{"compound": "CaCu2O3", "space_group": "Pmma", "method": "r2SCAN+U", "ΔEf [eV atom⁻¹]": -1.61}
{"compound": "SiSF8", "space_group": "P21/m", "method": "r2SCAN+rVV10", "ΔEf [eV atom⁻¹]": -2.59}